First-principles data

Zr5Pb3Sb (#193), neutral zirconium vacancy (V_Zr) (7-fold site), supercell of 36 atoms / rev-vdW-DF2 / electronic density of states near the Fermi level (within about 0.4 eV) 0.619 states/eV per atom
MoCrSb4 (#8), +2.4% equibiaxial strain in (001), other strain components zero / r2SCAN / electronic density of states near the Fermi level (within about 0.4 eV) 0.444 states/eV per atom / maximum site-projected spin moment 3.307 μB / strain energy 14.16 meV per atom / direction-averaged in-plane stress σip (positive for tension) 4.017 GPa
ordered NiSn1.25Ge0.75 (#215) / PBEsol (remark: doubtful) / electronic density of states near the Fermi level (within about 0.4 eV) 0.378 states/eV per atom
TbRuGa3 (#221) / MS1 / electronic density of states near the Fermi level (within about 0.4 eV) 0.530 states/eV per atom / spin polarisation near the Fermi level -29.54 % / maximum site-projected spin moment 5.837 μB
CuNi5Te8 (I-4m2), neutral N interstitial, 28-atom cell / rMS-RPBEl / electronic density of states near the Fermi level (within about 0.4 eV) 0.553 states/eV per atom
TiPdZn2 (F-43m), neutral Pd-on-Zn antisite (next to 4 Pd and 4 Zn), 32-atom cell / LDA / electronic density of states near the Fermi level (within about 0.4 eV) 0.570 states/eV per atom
W3VS6Se2 (#156), external pressure of 2 GPa / r²SCAN+D3(BJ) / electronic density of states near the Fermi level (within about 0.4 eV) 0.090 states/eV per atom / spin polarisation near the Fermi level -50.52 % / maximum site-projected spin moment 0.855 μB
MnC2 (#191), with the lattice vectors of MnB2 / optB86b-vdW+SOC / electronic density of states near the Fermi level (within about 0.4 eV) 0.881 states/eV per atom / maximum site-projected spin moment 2.474 μB / maximum absolute local orbital moment 0.003 μB
BaSr2CaIr4 (Pm), 1 + 1 superlattice / r2SCAN / electronic density of states near the Fermi level (within about 0.4 eV) 0.505 states/eV per atom
YPdAu4 (#160) / r2SCAN / electronic density of states near the Fermi level (within about 0.4 eV) 0.408 states/eV per atom
W3VS7Te (#156) / HSE06+D3(BJ) / electronic density of states near the Fermi level (within about 0.4 eV) 0.042 states/eV per atom / spin polarisation near the Fermi level -34.42 % / maximum site-projected spin moment 1.022 μB
LaZnNiGe2 (#119) / r2SCAN / electronic density of states near the Fermi level (within about 0.4 eV) 0.314 states/eV per atom
Y2AgSn (P4/mmm), Cu substituting for Ag, 1 in 8 / r²SCAN+rVV10 / electronic density of states near the Fermi level (within about 0.4 eV) 0.603 states/eV per atom / spin polarisation near the Fermi level 21.28 % / total spin magnetic moment of the cell 3.877 μB / maximum site-projected spin moment 0.167 μB
Sb3Ga3N5As (P3m1), -0.5% biaxial strain in the (0001) plane / r²SCAN+rVV10 / electronic density of states near the Fermi level (within about 0.4 eV) 0.206 states/eV per atom
Ta2WMoSe8 (#156) / v2-sregTM / electronic density of states near the Fermi level (within about 0.4 eV) 0.349 states/eV per atom
Co7Cu2Ag (#38) / PBEsol / electronic density of states near the Fermi level (within about 0.4 eV) 0.961 states/eV per atom / spin polarisation near the Fermi level -60.25 % / maximum site-projected spin moment 1.620 μB / E_mix (ref. Co7Ag3 and Co7Cu3, both Amm2) 6.760 meV per atom